r²SCAN+rVV10 gives the orthorhombic BiSrSe2F(010) surface in No. 31 a surface energy of 0.27 J/m2. r2SCAN gives the trigonal AlCuSrSi2S7(0001) surface in No. 144 a surface energy of 0.42 J/m2. r2SCAN gives the orthorhombic Sn4RhLa5(021) surface in No. 63 a surface energy of 0.78 J/m2. r2SCAN predicts that the (100) surface of Pd4TlAs3 in Imm2 has a surface energy of 0.73 J/m2. r2SCAN predicts that the tetragonal Zn4Ir2Pr(211) surface in No. 136 has a surface energy of 1.29 J/m2. r2SCAN predicts that the antiperovskite Na3OCl(100) surface has a surface energy of 0.42 J/m2. r²SCAN+U gives the (10-3) surface of CuNi9O10 in P-1 (ending in CuNi9O10 over CuNi9O10) a surface energy of 1.06 J/m2. r2SCAN predicts that the (0001) surface of α-Al2O3 in R-3c has a surface energy of 1.88 J/m2. Experimentally, Al2O3 (R-3c) has a mean surface energy of 1 J/m² (from equilibrium with liquid nickel, sessile drop). r2SCAN gives the (112) surface of TaAs in I41md a surface energy of 2.01 J/m2. HSE06 predicts that the orthorhombic MoW2Nb2Ta(010) surface in No. 38 (slab thickness = 6.8 Å) (remark: doubtful: it includes the strain energy of another functional's geometry) has a surface energy of 3.15 J/m2. r2SCAN gives the (411) surface of Be7B3 in Im-3m a surface energy of 1.16 J/m2. r2SCAN gives the cubic BiIn8As7(311) surface in No. 216 a surface energy of 0.62 J/m2. r2SCAN gives the monoclinic MnCo4S8(31-2) surface in No. 12 a surface energy of 0.60 J/m2. r2SCAN predicts that the orthorhombic SnNiY(100) surface in No. 62 (spin-restricted) has a surface energy of 1.39 J/m2. r2SCAN gives the monoclinic GaAg2S3(010) surface in No. 9 (slab thickness = 6.0 Å) a surface energy of 0.52 J/m2. r2SCAN predicts that the tetragonal Ag5Y4Ca(101) surface in No. 123 (YAg-terminated, with YAg and CaAg beneath) has a surface energy of 1.19 J/m2. r²SCAN+rVV10 gives the scheelite-type TcAgO4(123) surface a surface energy of 0.45 J/m2. r2SCAN predicts that the zircon-type HoPO4(100) surface (O-terminated, with HoPO2 beneath) has a surface energy of 0.80 J/m2. r2SCAN predicts that the hexagonal TlGd2(11-20) surface in No. 194 (TlGd2-terminated, with TlGd2 beneath) has a surface energy of 0.90 J/m2. r²SCAN+rVV10 predicts that the tetragonal BeSrI4(310) surface in No. 141 has a surface energy of 0.19 J/m2. r2SCAN predicts that the cubic HgPtMg2(100) surface in No. 225 (different surface termination) has a surface energy of 1.12 J/m2. r²SCAN+rVV10 predicts that the monoclinic CsNH4O(011) surface in No. 14 (H-terminated, with 2 H (out of 3 H), H (out of 3 H) and NO beneath) has a surface energy of 0.30 J/m2. r2SCAN predicts that the (100) surface of gray tin (Sn) (Sn-terminated, with Sn beneath) has a surface energy of 0.64 J/m2. When Sn (I41/amd) is measured, the mean surface energy is 0.68 J/m² (solid at melting point). PBEsol gives the tetragonal NiCo2W(100) surface in No. 139 (slab thickness = 9.0 Å) a surface energy of 3.46 J/m2.